AM05 gives Sn2GeSeTe2 (space group P-3m1) a unit cell volume of 166.6 Å³ and a number of atoms in the cell of 6.

DFT (PBEsol) predicts that Y3O4Br (space group P4/mmm) has a unit cell volume (8 atoms) of 133.9 Å³.

r2SCAN+D3(BJ)-ATM gives VPdGeSi (space group Pmn21) a unit cell volume of 116.2 Å³, a number of atoms in the cell of 8 and a volume per atom of 14.53 Å³.

r2SCAN+rVV10 predicts that C6H10N4 (space group P21/c) has a unit cell volume (40 atoms) of 311.6 Å³.

DFT (r2SCAN) gives LiTiPd2 (space group Fm-3m) a unit cell volume (Z = 4) of 229.9 Å³ and a volume per atom of 14.37 Å³.

DFT (r2SCAN) predicts that Sn3PbSe2Te2 (space group Imm2) has a unit cell volume of 492.8 Å³, a number of formula units Z of 2 and a volume per atom of 30.80 Å³.

DFT (PBEsol) predicts that InGa5Sb3Bi2As (space group Pmm2) has a unit cell volume of 353.5 Å³, a number of atoms in the cell of 12 and a volume per atom of 29.46 Å³.

DFT (PBEsol) predicts that Ca2In4SiGe3 (space group Cm) has a unit cell volume of 484.1 Å³ and a number of formula units Z of 2.

r2SCAN+rVV10 predicts that B2CS (space group I-42d) has a unit cell volume of 140.6 Å³ and a number of atoms in the cell of 16.

r2SCAN+rVV10 gives Cs2LiCuCl4 (space group Fddd) a unit cell volume (64 atoms) of 1811 Å³ and a volume per atom of 28.30 Å³.

DFT (r2SCAN) gives Pd4SiSb (space group Pnma) a unit cell volume of 386.2 Å³ and a number of formula units Z of 4.

DFT (PBE) predicts that IrAl5Cu (space group P-6m2) (remark: doubtful: the k-mesh, or the interpolation on it, may be too coarse) has a unit cell volume of 213.8 Å³, a number of atoms in the cell of 14 and a volume per atom of 15.27 Å³.

r2SCAN+rVV10 predicts that TlNdS2 (space group R-3m) has a unit cell volume (hexagonal axes, Z = 3) of 331.7 Å³ and a volume per atom of 27.64 Å³.

MACE-MPA-0 (machine-learned potential) predicts that Ag3Al4 (space group C2/m) has a unit cell volume of 234.5 Å³ and a number of atoms in the cell of 14.

HSE06+D3(BJ) predicts that ReMo3Se8 (space group P-6m2) has a unit cell volume of 224.0 Å³ and a number of atoms in the cell of 12.

MACE-MPA-0 (machine-learned potential) predicts that La3PdGa3Ge2 (space group P-62m) has a unit cell volume of 205.6 Å³ and a number of atoms in the cell of 9.

BLYP gives CuZn5O6 (space group Cm) (remark: doubtful) a unit cell volume (24 atoms) of 306.5 Å³ and a volume per atom of 12.77 Å³.

r2SCAN+U gives Na-ordered P2-NaCo2O4 a unit cell volume (Z = 4) of 301.3 Å³.

DFT (PBEsol) predicts that Sr2CdAg4Ga3 (space group P-4m2) has a unit cell volume of 218.7 Å³ and a number of atoms in the cell of 10.

DFT (PBEsol) gives Nb2CAs MAX phase (space group P63/mmc) a unit cell volume (8 atoms) of 112.2 Å³ and a volume per atom of 14.03 Å³.

DFT (PBEsol) gives RbBa2P5O15 (space group Pc) a unit cell volume of 691.8 Å³ and a number of atoms in the cell of 46.

HSEsol predicts that TlCu2Se2 (space group I4/mmm) has a unit cell volume (Z = 2) of 201.6 Å³.

BEEF-vdW gives Zr3Rh6Fe2Co (space group C2/m) (remark: not the ground state; doubtful) a unit cell volume of 370.3 Å³ and a number of atoms in the cell of 24.

r2SCAN+rVV10 predicts that NaAgCl2 (space group P63mc) has a unit cell volume of 170.1 Å³ and a number of atoms in the cell of 8.

r2SCAN+rVV10 gives PbHg2Zn2Se5 (space group R3m) a unit cell volume (hexagonal axes) of 829.9 Å³ and a number of formula units Z of 3.

r2SCAN+U gives SrFe3O(PO4)3 (space group P21/m) a unit cell volume (Z = 2) of 494.0 Å³.

MACE-MPA-0 (machine-learned potential) gives CdZnGeO4 (space group Imma) a unit cell volume of 339.2 Å³ and a number of atoms in the cell of 28.

r2SCAN+rVV10 predicts that Rb2TeO3 (space group C2/m) has a unit cell volume (Z = 4) of 543.6 Å³.

DFT (r2SCAN) predicts that PbCdSeS (space group R3m) has a unit cell volume (hexagonal axes, Z = 3) of 296.3 Å³ and a volume per atom of 24.69 Å³.

DFT (r2SCAN) predicts that LuTiSbO6 (space group P312) has a unit cell volume (Z = 1) of 109.2 Å³ and a volume per atom of 12.14 Å³.

DFT (PBEsol) gives Ni2PtPd (space group Pmmm) a unit cell volume (Z = 1) of 51.05 Å³ and a volume per atom of 12.76 Å³.

r2SCAN+U predicts that Co2PtCl6 (space group P-3m1) has a unit cell volume (9 atoms) of 204.3 Å³ and a volume per atom of 22.70 Å³.